Simulation summary

r2SCAN+SOC predicts that LaAg2Zn2 (space group I4/mmm) has an E_f of -0.26 eV atom⁻¹.